Crystal; Space group; Theory; Total magnetic moment per atom [μB per atom]
A15 Mo; -; DFT-r2SCAN; 0.00
Te4O9; P-3; HSE06+D3; 0.00